Calculated properties

formula & symmetry & system & theory & remark & result \\
\hline
BaLaCu₁₀ & Pmmm & - & DFT (r2SCAN) & - & abs(CQ) for La 64.4 MHz; maximum lanthanum nuclear quadrupole resonance (NQR) frequency 13.8 MHz \\
Co₂PdPt₄ & I4mm & - & DFT (r2SCAN) & - & D(E) averaged from about 0.2 eV below to about 0.2 eV above EF 1.025 states/eV per atom; spin polarization near EF -43.13 %; largest atomic spin magnetic moment 2.180 μ_B \\
RbCd₂GaO₄ & I4̄2m & - & r2SCAN+SOC & - & valence-band spin splitting Δv 0.00 meV; energy separation of the spin-split conduction bands 0.00 meV \\
SrTcF₆ & R3̄m & - & DFT (r2SCAN) & - & effective density of states in the valence band at 300 K 1.4e+21 cm^-3; E(VB) − E(VB−1) in the spin channel of the valence-band maximum 0.00 eV; E_VBM − E_VBM(opposite spin) 2.20 eV \\
Ba₂Mg₂Ga & P1̄ & silicon substituting for gallium, 1 in 6 & DFT (r2SCAN) & - & substitution energy E_sub 0.06 eV \\
BaAlGeF & P4/nmm & - & r2SCAN+SOC & The undoped crystal's own electrons and holes change the coefficient by 10 μV/K or more up to 10²⁰ per cm³ at 300 K, up to 10²¹ at 600 K and up to 10²¹ at 900 K, and the second set's often at heavier doping and lower temperature too. Those values hang on the overlap, and on giving electrons and holes the same relaxation time. r2SCAN can close a real gap. HSE06 gives these bands no gap & thermopower of the undoped material at 300 K assuming DOS-proportional scattering -20 μV/K; thermopower of the undoped material at 600 K assuming DOS-proportional scattering -40 μV/K; thermopower of the undoped material at 900 K assuming DOS-proportional scattering -43 μV/K \\
Rb₃GaSb₂ & Ibam & - & r2SCAN+rVV10 & - & B/G ratio 1.78; vl 2.57 km s⁻¹; transverse sound velocity 1.46 km s⁻¹; average elastic wave velocity vm 1.62 km s⁻¹; Debye temperature (ΘD) 141 K; lower limit of lattice thermal conductivity 0.26 W/m·K \\
Rb₄ThMo₄O₁₆ & C2/c & fluorine substituting for oxygen, site 8f at 0.18 0.29 0.08, in the growth that favours it most & r2SCAN with HSE06 band edges & - & formation energy (EF = Eg/2) -0.02 eV \\
Ca₂Ga₂Se₂S₃ & P3̄m1 & - & DFT (r2SCAN) & - & B0 28 GPa \\
Ba₂ZrSnO₆ & Fm3̄m & - & DFT (r2SCAN) & - & highest LO frequency of the IR-active modes 703 cm-1 \\
W2MoGeC4 & P3m1 & - & hybrid DFT (HSE06) & - & D(E) averaged from about 0.2 eV below to about 0.2 eV above EF 0.340 states/eV per atom \\
SrV₂O₅ & Pmmn & - & r2SCAN+U & - & D_calc 4.19 g/cm3; E_hull (compound itself excluded from the hull) -1 meV/atom \\
C₁₄H₁₄S₂ & P2₁ & - & r2SCAN+rVV10 & - & valence-band separation Ev1 − Ev2 0.00 eV \\
BaMgSe₂ & Pnma & - & r2SCAN+rVV10 & - & B0 46 GPa \\
Cr₄SnSe₈ & F4̄3m & - & DFT (r2SCAN) & - & elastic shear modulus 24.1 GPa; elastic modulus (E) 62.6 GPa; Poisson's coefficient ν 0.30; D_calc 5.23 g/cm3; incompressibility K 51.3 GPa; universal anisotropy 0.47 \\
Ba2Ga2O5 & C2/m & - & DFT (PBEsol) & - & B0 99 GPa \\
YHf2N3 & P-3m1 & - & DFT (PBEsol) & - & frequency of the lowest Γ-point optical mode (negative values denote imaginary frequencies) 103.9 cm-1 \\
CaScSi₂ & Amm2 & - & DFT (r2SCAN) & - & number of electrons in occupied 3d states per Sc atom 1.9; barycentre of the filled part of the Sc 3d band referenced to the Fermi energy -1.61 eV; number of electrons in occupied 3p states per Si atom 3.4; barycentre of the filled part of the Si 3p band referenced to the Fermi energy -2.99 eV \\
CaMg₃(CO₃)₄ & R32 & lithium substituting for calcium & DD-RSH-CAM & further charges may be stable & (0/-) acceptor level above the valence band 2.61 eV; (0/-) acceptor level below the conduction band 7.54 eV \\
CaPd3Si2 & P6/mmm & - & DFT (r2SCAN) & - & real part of the relative permittivity at 633 nm -6.2; imaginary part of the dielectric function at 633 nm 10 \\
ZnIn2SnAs4 & I-42m & - & r2SCAN+SOC & The undoped crystal's own electrons and holes change the coefficient by 10 μV/K or more up to 10¹⁸ per cm³ at 300 K, up to 10¹⁹ at 600 K and up to 10¹⁹ at 900 K, and the second set's often at heavier doping and lower temperature too. Those values, of which some even have their sign reversed, hang on the gap, and on giving electrons and holes the same relaxation time. r2SCAN usually makes a gap too narrow. HSE06 gives these bands a gap of 0.49 eV & Seebeck coefficient α at 300 K without doping -193 μV/K; Seebeck coefficient α at 600 K without doping -113 μV/K; Seebeck coefficient α at 900 K without doping -86 μV/K \\
K4GeSe4 & P-43n & Se vacancy, site 24i at 0.1 0.35 0.61 & hybrid DFT (HSE06) & further charges may be stable & (2+/+) double donor level above the valence band 0.72 eV; (2+/+) double donor level below the conduction band 2.51 eV; (+/0) donor level above the valence band 1.21 eV; (+/0) donor level below the conduction band 2.02 eV \\
LaAl₀.₅Y₀.₅O₃/La₀.₅Bi₀.₅Ga₀.₇₅In₀.₂₅O₃, pseudomorphic on KTaO₃(001) & - & - & a dielectric-dependent hybrid+SOC & - & valence band discontinuity ΔEv (positive if higher in LaAl₀.₅Y₀.₅O₃) -0.575 eV; calculated bandgap of LaAl₀.₅Y₀.₅O₃ 6.749 eV; calculated bandgap of La₀.₅Bi₀.₅Ga₀.₇₅In₀.₂₅O₃ 3.977 eV \\
LaNiO3 & Pnma & - & DFT (r2SCAN) & - & magnetisation μ0M 0.21 T; electron spin polarisation at εF 100 % \\
kilchoanite (Ca₃Si₂O₇) & - & (100) facet, a half-occupied layer of Ca termination above O, from the bulk band edges & hybrid DFT (HSE06) & - & surface electron affinity (EA) 0.99 eV \\
Mg₂RhBi & P4/mmm & - & DFT (r2SCAN) & - & σ_abs/V for a small spherical nanoparticle in water at λ = 400–700 nm 23 μm²/μm³; σ_abs/V for a small spherical nanoparticle in water at λ = 700–1350 nm 3.1 μm²/μm³ \\
Ba₂BiInSe₅ & Cmc2₁ & nitrogen substituting for selenium, site 4a at 0 0.04 0.63 & DD-RSH-CAM & further charges may be stable & (0/-) acceptor level above the valence band 0.67 eV; (0/-) acceptor level below the conduction band 1.36 eV \\
ZnSnO₃ & Pnma & - & DFT (r2SCAN) & - & ΔEf -1.70 eV per atom \\
KSb2(PO4)(SO4)2 & P-1 & (011) surface, ending in K over O, from the bulk band edges & DFT (r2SCAN) & - & surface ionization energy 6.31 eV \\
La₁₄ScSn & P4/mmm & - & DFT (r2SCAN) & - & mean La Bader volume 35.0 Å3; mean Sc Bader volume 27.1 Å3; mean Sn Bader volume 42.5 Å3 \\
YScTe₆ & Amm2 & - & DFT (PBEsol) & - & volume 28.2 Å3/atom \\
Ga₂BAs₃ & Cmc2₁ & - & DFT (r2SCAN) & - & D_calc 5.323 g/cm3; mean distance to the closest neighbouring atom 2.267 Å; a-axis lattice constant 3.766 Å; lattice constant b 19.91 Å; c 6.241 Å; mean distance d_avg of the 4 nearest atoms from the B site 2.174 Å \\